Computed values

[r2SCAN meta-GGA] Mg₃Ni₄P₄ in Immm: nearest neighbours (Ni–P) = 2.25 Å, nearest neighbours (Mg–P) = 2.65 Å